r2SCAN+SOC run on cubic potassium silver sulfide KAg3S2 (Fd-3m, #227) finished: spin-splitting energy ΔE (VB) = 0.00 meV, spin-splitting parameter α of the valence band = 0.00 eV Å, spin splitting of the conduction band = 0.00 meV, spin-splitting parameter α of the conduction band = 0.00 eV Å
r2SCAN+SOC run on ilmenite NaNbO3 finished: spin-splitting energy ΔE (VB) = 0.00 meV, spin-splitting parameter α of the valence band = 0.00 eV Å, spin splitting of the conduction band = 0.00 meV, spin-splitting parameter α of the conduction band = 0.00 eV Å
r2SCAN+SOC run on monoclinic KLuP2O7 (P21/c, #14) finished: spin-splitting energy ΔE (VB) = 0.00 meV, spin-splitting parameter α of the valence band = 0.00 eV Å, spin splitting of the conduction band = 0.00 meV, spin-splitting parameter α of the conduction band = 0.00 eV Å
r2SCAN+SOC run on BSeF (P3m1) finished: spin-splitting energy ΔE (VB) = 0.00 meV, spin splitting of the conduction band = 3 meV, spin-splitting parameter α of the conduction band = 0.22 eV Å
r2SCAN+SOC run on orthorhombic scandium ruthenium hydride ScRuH3 (Cmc21, #36) finished: spin-splitting energy ΔE (VB) = 7 meV, spin splitting of the conduction band = 3 meV
r2SCAN+SOC run on hexagonal LuHSe (P-6m2, #187) finished: spin-splitting energy ΔE (VB) = 0.00 meV, spin splitting of the conduction band = 0.00 meV
r2SCAN+SOC run on monoclinic barium copper indium phosphide BaCuInP2 (C2/m, #12) finished: spin-splitting energy ΔE (VB) = 0.00 meV, spin-splitting parameter α of the valence band = 0.00 eV Å, spin splitting of the conduction band = 0.00 meV, spin-splitting parameter α of the conduction band = 0.00 eV Å
r2SCAN+SOC run on YbClF (P4/nmm) finished: spin-splitting energy ΔE (VB) = 0.00 meV, spin-splitting parameter α of the valence band = 0.00 eV Å, spin splitting of the conduction band = 0.00 meV, spin-splitting parameter α of the conduction band = 0.00 eV Å
r2SCAN+SOC run on monoclinic GaHTe (Cm, #8) finished: spin-splitting energy ΔE (VB) = 0.00 meV, spin splitting of the conduction band = 35 meV, spin-splitting parameter α of the conduction band = 0.82 eV Å
r2SCAN+SOC run on Cu2ZrTeSeS (C2/m) finished: spin-splitting energy ΔE (VB) = 0.00 meV, spin-splitting parameter α of the valence band = 0.00 eV Å, spin splitting of the conduction band = 0.00 meV, spin-splitting parameter α of the conduction band = 0.00 eV Å
r2SCAN+SOC run on LiBa2CuP2 (P-6m2) finished: spin-splitting energy ΔE (VB) = 0.00 meV, spin splitting of the conduction band = 0.00 meV
r2SCAN+SOC run on triclinic C14H14BrF3O2 (P-1, #2) finished: spin-splitting energy ΔE (VB) = 0.00 meV, spin-splitting parameter α of the valence band = 0.00 eV Å, spin splitting of the conduction band = 0.00 meV, spin-splitting parameter α of the conduction band = 0.00 eV Å